DFT results

* BiFeSbO6 (space group P312): r2SCAN+U imaginary part of the dielectric constant due to interband transitions at 3 eV 2.5, imaginary part of the dielectric constant due to interband transitions at 5 eV 2.7